First-principles data

At the SevenNet-0 (machine-learned potential) level, beta-yttrium disilicate (C2/m) shows a cell volume (Z = 2) of 295.7 Å³.
According to r2SCAN, loellingite iron diarsenide has a cell volume of 90.00 Å³ and a number of formula units Z of 2.
According to PBEsol, NbRuCu (I4mm) has a cell volume of 85.75 Å³, a number of formula units Z of 2 and a volume per atom of 14.29 Å³.
At the PET-OMat-S (machine-learned potential) level, Pb5SnSe6 (P2/m) shows a cell volume of 356.0 Å³ and a number of formula units Z of 1.
According to PET-OMat-S (machine-learned potential), In (I41/amd) has a cell volume of 114.3 Å³ and a number of atoms in the cell of 4.
According to r2SCAN, LaY2GaO6 (Pna21) has a cell volume of 580.4 Å³ and a number of formula units Z of 4.
According to r2SCAN, LaReN3 (R-3c) has a cell volume (hexagonal axes, 30 atoms) of 367.2 Å³.
At the HSE06 level, rubidium tetrabromozincate (I4/mmm) shows a cell volume (Z = 2) of 482.0 Å³.
At the PBEsol level, Hf3Sc5In (Imm2) shows a cell volume of 398.7 Å³ and a number of formula units Z of 2.
At the PW91 level, Sr2OsH6 (Fm-3m) shows a cell volume (36 atoms) of 448.1 Å³.
According to PBEsol, LaAg (Cmcm) has a cell volume of 217.7 Å³, a number of atoms in the cell of 8 and a volume per atom of 27.21 Å³.
At the optB88-vdW level, SnGeSe4 (P2/m) shows a cell volume of 150.2 Å³, a number of atoms in the cell of 6 and a volume per atom of 25.03 Å³.